DFT results

Sr3Sc3Sb4 in C2/m was studied in DFT (r2SCAN), where its cell volume V (20 atoms) equals 614.6 Å³.

Mg2SrSb2 in P-3m1, trigonal was studied in DFT (PBEsol), where its volume of the unit cell (5 atoms) equals 148.5 Å³.